r²SCAN with HSE06 band edges run on CsSi(P2O7)F (P2_1), F vacancy (VF), in the growth environment that most promotes this defect finished: formation energy (E_F = E_g/2) = 1.18 eV
r2SCAN run on ZrPd6Zn5 (Cmmm) finished: interband part of Im ε(ω) at a photon energy of 3 eV = 16, interband part of Im ε(ω) at a photon energy of 5 eV = 6.8
HSE06+BSE run on Al6Se5S (P3m1) finished: E_B of the lowest-lying direct exciton = 0.394 eV, spectral position of the lowest-energy bright exciton = 2.766 eV, refractive index at 589 nm including excitonic effects = 2.835
HSE06+SOC run on AgNb3O8 (Ibam), p-type conduction finished: maximum PF/τ at 300 K = 17 ×10¹⁰ W/(m K² s), maximum PF/τ at 600 K = 26 ×10¹⁰ W/(m K² s), maximum PF/τ at 900 K = 25 ×10¹⁰ W/(m K² s)
HSE06+SOC run on Pb7SnTe8 (Fm-3m), p-type conduction finished: maximum PF/τ at 300 K = 54 ×10¹⁰ W/(m K² s), maximum PF/τ at 600 K = 90 ×10¹⁰ W/(m K² s), maximum PF/τ at 900 K = 110 ×10¹⁰ W/(m K² s)
PET-OMat-S (machine-learned potential) run on Pd4Mg3Al (I4/mmm) finished: heat of formation = -0.78 eV atom⁻¹
r2SCAN run on orthorhombic-II hafnium oxide, T = 600 K finished: frequency at which the normalised accumulated lattice thermal conductivity reaches 50% = 102 1/cm, frequency at which the normalised accumulated lattice thermal conductivity reaches 90% = 474 1/cm
r2SCAN run on KMnOsO6 (P312) finished: average net Bader charge per K atom = 0.91 e, average net Bader charge per Mn atom = 1.99 e, average net Bader charge per Os atom = 2.73 e, average net Bader charge per O atom = -0.94 e
r²SCAN+U run on MnFeSiO4 (Pnma) finished: energy above the ground-state hull = 8 meV/atom, crystallographic density D_x = 4.27 g/cm3 [expt.: density 4.249 g/cm³ (olivine, 298 K, X-ray diffraction)]
HSE06 run on AgCuHgSiS4 (Pc) finished: computed band gap = 1.97 eV
r2SCAN run on Cs2TeO2F4(010) (C2/m), 6.3-Å-thick slab finished: CBM depth below vacuum = 1.90 eV
HSE06 run on Hg3Nb2(SO4)F10 (Fdd2) finished: computed band gap = 3.27 eV